Calculations on AuCe2O2 in I4/mmm, tetragonal with DFT-r2SCAN yield a unit-cell volume of 201.6 Å³ and a number of formula units Z of 2.
Calculations on Ti2Hf2CN3 in Pmmm, orthorhombic with PET-OMAD-S (machine-learned potential) yield a unit-cell volume of 84.79 Å³ and a number of formula units Z of 1.
With PET-OMat-S (machine-learned potential), we obtain for Cr2Ti3N5 in C2/m, monoclinic a unit-cell volume (Z = 2) of 184.9 Å³.
With PET-OMAD-S (machine-learned potential), we obtain for Al2PAs in P-4m2, tetragonal a unit-cell volume of 86.50 Å³ and a number of formula units Z of 1.
Calculations on Ni5Co6Ir in Cmmm, orthorhombic with PET-OMat-S (machine-learned potential) yield a unit-cell volume (Z = 2) of 269.0 Å³.
Calculations on InMgSe2I in P2/m, monoclinic with PET-OMat-S+D3(BJ) (machine-learned potential) yield a unit-cell volume of 140.5 Å³, a number of atoms in the cell of 5 and a volume per atom of 28.11 Å³.
Calculations on In2ZnLa3 in P4/mmm, tetragonal with SevenNet-l3i5 (machine-learned potential) yield a unit-cell volume of 177.4 Å³ and a number of atoms in the cell of 6.
Calculations on Co2B in I4/mcm, tetragonal with DFT-r2SCAN yield a unit-cell volume (Z = 4) of 103.2 Å³.
Calculations on Ni2In-type BaF2 with PET-MAD-S 1.6 (machine-learned potential) yield a unit-cell volume of 101.2 Å³ and a number of atoms in the cell of 6.
With DFT-HSE06, we obtain for InNi5P in P4/mmm, tetragonal a unit-cell volume (Z = 1) of 84.62 Å³.
Calculations on Li2MnS2 in I212121 with DFT-PBEsol yield a unit-cell volume (20 atoms) of 344.6 Å³.
Calculations on MgTi3O7 in P-1 with DFT-r2SCAN yield a unit-cell volume (22 atoms) of 229.2 Å³.
Calculations on Pb3S2Se in P4/mmm, tetragonal with DFT-r2SCAN yield a unit-cell volume (12 atoms) of 331.5 Å³.
With PET-OMat-S (machine-learned potential), we obtain for Al5Ru6Ti in Cmmm, orthorhombic a unit-cell volume (Z = 2) of 330.3 Å³ and a volume per atom of 13.76 Å³.
With r2SCAN+rVV10, we obtain for AuKPo2 in P4/mbm, tetragonal a unit-cell volume (8 atoms) of 275.9 Å³ and a volume per atom of 34.49 Å³.
Calculations on Rh in I4/mmm, tetragonal with SCAN yield a unit-cell volume (2 atoms) of 27.71 Å³ and a volume per atom of 13.85 Å³.
Calculations on Ni3O4 in Cmmm, orthorhombic with PBE+U yield a unit-cell volume (14 atoms) of 146.0 Å³.
Calculations on PbO in Ibam, orthorhombic with r2SCAN+rVV10 yield a unit-cell volume (Z = 8) of 309.4 Å³.
Calculations on Ba4SiGeTe8 in Pm, monoclinic with DFT-HSE06 yield a unit-cell volume (14 atoms) of 537.5 Å³.
Calculations on Pa3NaO8 in Pm-3m, cubic with DFT-HSE06 yield a unit-cell volume (Z = 1) of 151.0 Å³ and a volume per atom of 12.58 Å³.
With DFT-r2SCAN, we obtain for PtV2C in P63/mmc, hexagonal a unit-cell volume (Z = 2) of 93.68 Å³.
With DFT (LDA), we obtain for MgSbSe2Br in C2/m, monoclinic a unit-cell volume (Z = 4) of 498.3 Å³.
With r2SCAN+D3(BJ), we obtain for C4H12F4O2Se2Sn2 in P-1, triclinic a unit-cell volume of 306.0 Å³, a number of formula units Z of 1 and a volume per atom of 11.77 Å³.
With PET-OMat-S (machine-learned potential), we obtain for WC-type TaC a unit-cell volume (2 atoms) of 23.23 Å³.